rhombohedral AuBi2Cs3K2 (No. 166) by PET-OMat-S (machine-learned potential) → unit cell volume (hexagonal axes, Z = 3) 1083 Å³
triclinic C19H14N2O2 (No. 2) by r²SCAN+rVV10 → unit cell volume 731.1 Å³, number of formula units Z 2, volume per atom 9.880 Å³
zinc-blende SeZn by PET-OMAD-S+D3(BJ) (machine-learned potential) → unit cell volume (Z = 4) 173.3 Å³
triclinic ZnH8C6O4 (No. 2) by r²SCAN+rVV10 → unit cell volume (38 atoms) 345.4 Å³, volume per atom 9.090 Å³
monoclinic ordered In0.25Ga0.75As (No. 6) by MACE-MPA-0+D3(BJ) (machine-learned potential) → unit cell volume (8 atoms) 195.1 Å³
tetragonal H5InK2 (No. 123) by LDA → unit cell volume 127.0 Å³, number of formula units Z 1
CuBi (Pmma) by r2SCAN → unit cell volume (Z = 4) 180.1 Å³, volume per atom 22.51 Å³
rhombohedral B4GaN3P2 (No. 160) by r2SCAN → unit cell volume (hexagonal axes) 280.1 Å³, number of atoms in the cell 30
orthorhombic Au2KNaS2 (No. 38) by MACE-MPA-0 (machine-learned potential) (remark: doubtful: it relaxed to a cell whose proportions differ from the given one's by over 8%) → unit cell volume 342.6 Å³, number of formula units Z 2
MoSSe (P3m1) by rVV10 → unit cell volume (12 atoms) 238.6 Å³
tetragonal MgMnP (No. 129) by PET-OMat-S (machine-learned potential) → unit cell volume 86.89 Å³, number of atoms in the cell 6
orthorhombic Fe2Ni (No. 71) by MEAM (force field) (remark: doubtful: it relaxed to a cell whose proportions differ from the given one's by over 8%) → unit cell volume 69.89 Å³, number of formula units Z 2, volume per atom 11.65 Å³
hexagonal ordered Hf0.5Zr0.5B2 (No. 191) by r2SCAN → unit cell volume 60.49 Å³, number of atoms in the cell 6, volume per atom 10.08 Å³
In4Bi (C2/m) by PBEsol → unit cell volume (10 atoms) 270.0 Å³, volume per atom 27.00 Å³
cubic Mo2NbV (No. 216) by mBEEF → unit cell volume 244.6 Å³, number of atoms in the cell 16
tetragonal MgO4Se (No. 82) by r²SCAN+D3(BJ) → unit cell volume 212.2 Å³, number of formula units Z 2
orthorhombic PdSi3Sr (No. 42) by r2SCAN → unit cell volume (20 atoms) 371.9 Å³, volume per atom 18.60 Å³
tetragonal AlHfMg2 (No. 123) by r2SCAN → unit cell volume (4 atoms) 78.14 Å³, volume per atom 19.54 Å³
tetragonal BeBr4Cu2 (No. 121) by SCAN+rVV10 → unit cell volume (14 atoms) 320.9 Å³, volume per atom 22.92 Å³
orthorhombic Al4CuIrNi2 (No. 25) by PBEsol → unit cell volume (8 atoms) 99.93 Å³, volume per atom 12.49 Å³
rhombohedral AgClGaSb (No. 160) by SevenNet-0 (machine-learned potential) → unit cell volume (hexagonal axes, Z = 3) 348.4 Å³, volume per atom 29.03 Å³
Ti3VC2Si2 (P3m1) by r2SCAN → unit cell volume 99.19 Å³, number of formula units Z 1
monoclinic Ag4Cu8P3S16W (No. 8) by r2SCAN → unit cell volume 1202 Å³, number of atoms in the cell 64
monoclinic GeIn2Na2S6 (No. 9) by PBE → unit cell volume 1176 Å³, number of formula units Z 4, volume per atom 26.73 Å³